Simulation summary

DFT (r2SCAN) predicts that Os1 Pt5 in Cmmm has a unit cell volume (Z = 2) of 180.7 Å³. DFT (r2SCAN) gives Rh4 Ru5 in I4/mmm a unit cell volume of 245.0 Å³ and a number of atoms in the cell of 18. DFT-PBEsol gives As2 Ga5 P2 Sb1 in R3m a unit cell volume (hexagonal axes) of 681.7 Å³, a number of atoms in the cell of 30 and a volume per atom of 22.72 Å³. DFT-PBEsol gives Cr5 Ga2 Zr1 in P-4m2 a unit cell volume of 104.4 Å³ and a number of formula units Z of 1. DFT-PBEsol gives As1 Cu3 Te4 in Pmn2<sub>1</sub> a unit cell volume of 413.5 Å³ and a number of atoms in the cell of 16. DFT (r2SCAN) predicts that LaCu4Ag2 in I4/mmm has a unit cell volume of 232.4 Å³ and a number of formula units Z of 2. DFT (r2SCAN) gives As4 Ga6 P1 Sb1 in P3m1 a unit cell volume (Z = 1) of 279.5 Å³. hybrid DFT (HSE06) predicts that NaSi2P3 in Cmc21 has a unit cell volume (Z = 4) of 498.2 Å³. DFT (r2SCAN) gives Be3 Ni5 in P4/mmm a unit cell volume of 73.84 Å³ and a number of formula units Z of 1. optB86b-vdW predicts that cubic Laves phase GdIr<sub>2</sub> has a unit cell volume (Z = 8) of 432.5 Å³ and a volume per atom of 18.02 Å³. DFT-PBEsol gives A15 Mo<sub>3</sub>Ge a unit cell volume of 117.9 Å³, a number of atoms in the cell of 8 and a volume per atom of 14.74 Å³. PET-OMat-S (machine-learned potential) gives Au1 Hf1 Nb2 in P4/mmm a unit cell volume of 76.20 Å³, a number of formula units Z of 1 and a volume per atom of 19.05 Å³. SevenNet-0 (machine-learned potential) predicts that Mg2 O4 Zr1 in Imma has a unit cell volume (Z = 4) of 341.7 Å³. DFT (r2SCAN) predicts that Ca1 O12 P4 Rb2 in I-4 has a unit cell volume (38 atoms) of 566.6 Å³ and a volume per atom of 14.91 Å³. DFT-PBEsol gives Ba1 Ge2 Pt1 Sn1 in I4mm a unit cell volume (10 atoms) of 228.9 Å³. DFT (r2SCAN) gives Ag2 F7 Mg2 in Fd-3m a unit cell volume (88 atoms) of 1082 Å³.